Q: What does HSE06 with spin–orbit coupling give for PtP2S6 in C2?
A: The intrinsic carrier conc. (T = 900 K) is 3.9e+15 cm^-3.

Task: estimate the r²SCAN with spin–orbit coupling result for Sr3Ca3As4P2 in P-62m (remark: The undoped crystal's own electrons and holes change the coefficient by 10 μV/K or more up to 10¹⁹ per cm³ at 600 K and up to 10²⁰ at 900 K, and the second set's often at heavier doping and lower temperature too. Those values, of which some even have their sign reversed, hang on the gap, and on giving electrons and holes the same relaxation time. r2SCAN usually makes a gap too narrow. HSE06 gives these bands a gap of 0.65 eV).
Answer: intrinsic carrier conc. (T = 300 K) 1.3e+16 cm^-3, intrinsic carrier conc. (T = 600 K) 1.3e+18 cm^-3 and intrinsic carrier conc. (T = 900 K) 8.5e+18 cm^-3

Q: What does HSE06 with spin–orbit coupling give for As2TeSe2 in C2/m?
A: The intrinsic carrier conc. (T = 600 K) is 8e+15 cm^-3 and the intrinsic carrier conc. (T = 900 K) is 3.4e+17 cm^-3.

Q: What does r²SCAN with spin–orbit coupling give for K3BAs2 in C2/c?
A: The intrinsic carrier conc. (T = 900 K) is 2.7e+15 cm^-3.

Task: estimate the HSE06 with spin–orbit coupling result for Al2GeO in I-42d.
Answer: intrinsic carrier conc. (T = 300 K) 8e+19 cm^-3, intrinsic carrier conc. (T = 600 K) 1e+20 cm^-3 and intrinsic carrier conc. (T = 900 K) 1.3e+20 cm^-3

Q: What does HSE06 with spin–orbit coupling give for tantalum diantimonide in C2/m?
A: The intrinsic carrier conc. (T = 300 K) is 1.4e+20 cm^-3, the intrinsic carrier conc. (T = 600 K) is 1.8e+20 cm^-3 and the intrinsic carrier conc. (T = 900 K) is 2.4e+20 cm^-3.

Task: estimate the r²SCAN with spin–orbit coupling result for the calcium lanthanum telluride CaLa2Te4 in I-42d.
Answer: intrinsic carrier conc. (T = 600 K) 2e+14 cm^-3 and intrinsic carrier conc. (T = 900 K) 3.9e+16 cm^-3

Task: estimate the r²SCAN with spin–orbit coupling result for the thallium silver iodide TlAgI2 in I4/mcm.
Answer: intrinsic carrier conc. (T = 900 K) 1.2e+16 cm^-3

Q: What does r²SCAN with spin–orbit coupling give for lead(IV) sulfide in Pa-3 (remark: The undoped crystal's own electrons and holes change the coefficient by 10 μV/K or more up to 10¹⁹ per cm³ at 900 K, and the second set's often at heavier doping and lower temperature too. Those values hang on the gap, and on giving electrons and holes the same relaxation time. r2SCAN usually makes a gap too narrow. HSE06 gives these bands a gap of 1.00 eV)?
A: The intrinsic carrier conc. (T = 600 K) is 1e+17 cm^-3 and the intrinsic carrier conc. (T = 900 K) is 2.3e+18 cm^-3.

Q: What does r²SCAN with spin–orbit coupling give for Ba3Si4P6 in P21/m (remark: The undoped crystal's own electrons and holes change the coefficient by 10 μV/K or more up to 10¹⁹ per cm³ at 900 K, and the second set's often at heavier doping and lower temperature too. Those values hang on the gap, and on giving electrons and holes the same relaxation time. r2SCAN usually makes a gap too narrow. HSE06 gives these bands a gap of 1.08 eV)?
A: The intrinsic carrier conc. (T = 600 K) is 5.3e+16 cm^-3 and the intrinsic carrier conc. (T = 900 K) is 1.1e+18 cm^-3.

Task: estimate the r²SCAN with spin–orbit coupling result for BaLaAgTeS2 in Cmcm.
Answer: intrinsic carrier conc. (T = 900 K) 1.5e+16 cm^-3

Task: estimate the r²SCAN with spin–orbit coupling result for the silver tin selenide Ag2SnSe3 in Imm2 (remark: The undoped crystal's own electrons and holes change the coefficient by 10 μV/K or more up to 10²⁰ per cm³ at 300 K, up to 10²⁰ at 600 K and up to 10²⁰ at 900 K, and the second set's often at heavier doping and lower temperature too. Those values, of which some even have their sign reversed, hang on the overlap, and on giving electrons and holes the same relaxation time. r2SCAN can close a real gap).
Answer: intrinsic carrier conc. (T = 300 K) 1.5e+19 cm^-3, intrinsic carrier conc. (T = 600 K) 3.9e+19 cm^-3 and intrinsic carrier conc. (T = 900 K) 8.2e+19 cm^-3